{"formula": "Zn₀.₈₇₅Mg₀.₁₂₅GeAs₂", "sg": "I4̄2d, No. 122", "case": "random substitutional alloy", "xc": "DFT (r2SCAN)", "ΔH_mix [meV atom⁻¹]": 3.7, "regular-solution coefficient of the mixing energy [eV per shared site]": 0.137, "theoretical density [g cm⁻³]": 5.15, "(V − V_Vegard)/V_Vegard [%]": 0.0}
{"formula": "Y1.25Sc3.75Ge3", "sg": "P63/mcm", "case": "random alloy", "xc": "DFT (r2SCAN)", "ΔH_mix [meV atom⁻¹]": 27.4, "regular-solution coefficient of the mixing energy [eV per shared site]": 0.234, "theoretical density [g cm⁻³]": 4.82, "(V − V_Vegard)/V_Vegard [%]": 0.5}
{"formula": "Mn₀.₂₅In₀.₇₅Pd₃", "sg": "I4/mmm, No. 139", "case": "random substitutional alloy", "xc": "DFT (r2SCAN)", "ΔH_mix [meV atom⁻¹]": 6.6, "regular-solution coefficient of the mixing energy [eV per shared site]": 0.142, "theoretical density [g cm⁻³]": 11.07, "(V − V_Vegard)/V_Vegard [%]": 0.1}
{"formula": "Cr₁.₅Nb₀.₅B₃", "sg": "Cmcm, No. 63", "case": "random substitutional alloy", "xc": "DFT (r2SCAN)", "ΔH_mix [meV atom⁻¹]": 52.8, "regular-solution coefficient of the mixing energy [eV per shared site]": 0.704, "theoretical density [g cm⁻³]": 6.04, "(V − V_Vegard)/V_Vegard [%]": 1.9}
{"formula": "Cd₀.₇₅₈Pb₀.₂₄₂Te", "sg": "Cm, No. 8", "case": "random substitutional alloy", "xc": "r2SCAN+rVV10", "remark": "The cell didn't keep the structure that is given, since its atoms moved up to 1.9 Å from their sites and it was strained by 10%, so its values are those of a distorted form", "ΔH_mix [meV atom⁻¹]": -3.6, "regular-solution coefficient of the mixing energy [eV per shared site]": -0.040, "theoretical density [g cm⁻³]": 6.32, "(V − V_Vegard)/V_Vegard [%]": -6.4}
{"formula": "MnPt₀.₂₅Ir₀.₇₅", "sg": "P4/mmm, No. 123", "case": "random substitutional alloy", "xc": "DFT (r2SCAN)", "ΔH_mix [meV atom⁻¹]": 27.4, "regular-solution coefficient of the mixing energy [eV per shared site]": 0.292, "net spin magnetization [μB/atom]": 0.00, "theoretical density [g cm⁻³]": 14.87, "(V − V_Vegard)/V_Vegard [%]": 0.1}
{"formula": "W₀.₈₇₂Hf₀.₁₂₈S₂", "sg": "R3m, No. 160", "case": "random substitutional alloy", "xc": "r2SCAN+rVV10", "remark": "The semilocal gap was 0.10 eV narrower at other k-points than at the end members' valleys, so the gap is too wide by about that", "ΔH_mix [meV atom⁻¹]": 36.8, "regular-solution coefficient of the mixing energy [eV per shared site]": 0.988, "theoretical density [g cm⁻³]": 7.43, "(V − V_Vegard)/V_Vegard [%]": -1.0}
{"formula": "Cr₀.₂₅Mn₀.₇₅As", "sg": "P6₃/mmc, No. 194", "case": "random substitutional alloy", "xc": "DFT (r2SCAN)", "ΔH_mix [meV atom⁻¹]": 0.3, "regular-solution coefficient of the mixing energy [eV per shared site]": 0.003, "net spin magnetization [μB/atom]": 1.78, "theoretical density [g cm⁻³]": 6.17, "(V − V_Vegard)/V_Vegard [%]": 1.1}